When V4Ge2C [No. 55] is calculated with r2SCAN meta-GGA, the distance to the convex hull is 47 meV atom⁻¹, the cohesive energy is 5.33 eV per atom, the electronic DOS g(EF) is 0.59 per eV per atom, the unrenormalized Sommerfeld coefficient γ0 is 9.66 mJ/(mol K²) and the mass density is 6.69 g/cm3.
When TiTa2C3 [Immm] is calculated with r2SCAN meta-GGA, the distance to the convex hull is 0.0 meV atom⁻¹, the cohesive energy is 8.09 eV per atom, the electronic DOS g(EF) is 0.29 per eV per atom, the unrenormalized Sommerfeld coefficient γ0 is 4.08 mJ/(mol K²), the mass density is 11.42 g/cm3 and the formation energy E_f calculated with spin–orbit coupling (SOC) is -0.844 eV per atom.
We ran r2SCAN meta-GGA on Ca2CoRu3B4 [No. 115] and found that its distance to the convex hull is 27 meV atom⁻¹, its cohesive energy is 5.63 eV per atom, its electronic DOS g(EF) is 0.34 per eV per atom, its unrenormalized Sommerfeld coefficient γ0 is 8.1 mJ/(mol K²) and its mass density is 5.44 g/cm3.
We ran r2SCAN meta-GGA on Mg5RuZn6 [No. 65] and found that its distance to the convex hull is 99 meV atom⁻¹, its cohesive energy is 2.06 eV per atom, its electronic DOS g(EF) is 0.32 per eV per atom, its unrenormalized Sommerfeld coefficient γ0 is 8.9 mJ/(mol K²) and its mass density is 5.26 g/cm3.
We ran r2SCAN meta-GGA on Zr7Co2Rh2 [No. 44] and found that its distance to the convex hull is 113 meV atom⁻¹, its cohesive energy is 5.79 eV per atom, its electronic DOS g(EF) is 0.81 per eV per atom, its unrenormalized Sommerfeld coefficient γ0 is 21.1 mJ/(mol K²) and its mass density is 7.64 g/cm3.
When Hf5Ru6Al [No. 71] is calculated with r2SCAN meta-GGA, the distance to the convex hull is 0.0 meV atom⁻¹, the cohesive energy is 6.96 eV per atom, the electronic DOS g(EF) is 0.19 per eV per atom, the unrenormalized Sommerfeld coefficient γ0 is 5.3 mJ/(mol K²), the mass density is 12.96 g/cm3 and the formation energy E_f calculated with spin–orbit coupling (SOC) is -0.868 eV per atom.
When ScMgAg4 [No. 65] is calculated with r2SCAN meta-GGA, the distance to the convex hull is 26 meV atom⁻¹, the cohesive energy is 3.07 eV per atom, the electronic DOS g(EF) is 0.52 per eV per atom, the unrenormalized Sommerfeld coefficient γ0 is 7.38 mJ/(mol K²) and the mass density is 7.63 g/cm3.
When Zr2RhIr [Pm] is calculated with r2SCAN meta-GGA, the distance to the convex hull is 44 meV atom⁻¹, the cohesive energy is 6.89 eV per atom, the electronic DOS g(EF) is 0.63 per eV per atom, the unrenormalized Sommerfeld coefficient γ0 is 6.00 mJ/(mol K²), the mass density is 10.97 g/cm3 and the formation energy E_f calculated with spin–orbit coupling (SOC) is -0.897 eV per atom.
When Ti2V2Ga3 [No. 65] is calculated with r2SCAN meta-GGA, the distance to the convex hull is 96 meV atom⁻¹, the cohesive energy is 4.22 eV per atom, the electronic DOS g(EF) is 0.69 per eV per atom, the unrenormalized Sommerfeld coefficient γ0 is 11.48 mJ/(mol K²) and the mass density is 6.58 g/cm3.
We ran r2SCAN meta-GGA on Y2In2Al [No. 12] and found that its distance to the convex hull is 42 meV atom⁻¹, its cohesive energy is 3.89 eV per atom, its electronic DOS g(EF) is 0.62 per eV per atom, its unrenormalized Sommerfeld coefficient γ0 is 7.35 mJ/(mol K²) and its mass density is 5.72 g/cm3.
We ran r2SCAN meta-GGA on YMg14Sn [Amm2] and found that its distance to the convex hull is 69 meV atom⁻¹, its cohesive energy is 2.02 eV per atom, its electronic DOS g(EF) is 0.42 per eV per atom, its unrenormalized Sommerfeld coefficient γ0 is 16.0 mJ/(mol K²), its mass density is 2.45 g/cm3 and its formation energy E_f calculated with spin–orbit coupling (SOC) is -0.058 eV per atom.
We ran r2SCAN+rVV10 on MnTaTe4 [No. 164] and found that its distance to the convex hull is 36 meV atom⁻¹, its cohesive energy is 4.02 eV per atom, its electronic DOS g(EF) is 0.47 per eV per atom, its unrenormalized Sommerfeld coefficient γ0 is 6.66 mJ/(mol K²), its mass density is 7.56 g/cm3 and its formation energy E_f calculated with spin–orbit coupling (SOC) is -0.383 eV per atom.
When Sc2SnC MAX phase is calculated with r2SCAN meta-GGA, the distance to the convex hull is 0.0 meV atom⁻¹, the cohesive energy is 5.52 eV per atom, the electronic DOS g(EF) is 0.41 per eV per atom, the unrenormalized Sommerfeld coefficient γ0 is 3.88 mJ/(mol K²), the mass density is 5.02 g/cm3 and the formation energy E_f calculated with spin–orbit coupling (SOC) is -0.787 eV per atom.
When Au5Zn2Ga2 [No. 12] is calculated with r2SCAN meta-GGA, the distance to the convex hull is 25 meV atom⁻¹, the cohesive energy is 3.04 eV per atom, the electronic DOS g(EF) is 0.29 per eV per atom, the unrenormalized Sommerfeld coefficient γ0 is 6.12 mJ/(mol K²), the mass density is 12.77 g/cm3 and the formation energy E_f calculated with spin–orbit coupling (SOC) is -0.194 eV per atom.
We ran r2SCAN meta-GGA on NbFe4Co [No. 216] and found that its distance to the convex hull is 155 meV atom⁻¹, its cohesive energy is 4.91 eV per atom, its electronic DOS g(EF) is 1.05 per eV per atom, its unrenormalized Sommerfeld coefficient γ0 is 14.88 mJ/(mol K²) and its mass density is 8.24 g/cm3.
In the lab, V5S8 (C2/m) shows a density of 3.9 g/cm³ (single crystal, F2/m setting, measured density). We ran r2SCAN+rVV10 on pentavanadium octasulfide (V5S8) [No. 149] and found that its distance to the convex hull is 29 meV atom⁻¹, its cohesive energy is 4.98 eV per atom, its electronic DOS g(EF) is 0.22 per eV per atom, its unrenormalized Sommerfeld coefficient γ0 is 6.8 mJ/(mol K²) and its mass density is 4.04 g/cm3.